First-principles data

PET-OMat-S+D3(BJ) (machine-learned potential) run on trigonal ordered Ga0.625Al0.375Te (P3m1, #156) finished: elastic constant C44 = 9.87 GPa, Poisson's ratio (Hill average) = 0.189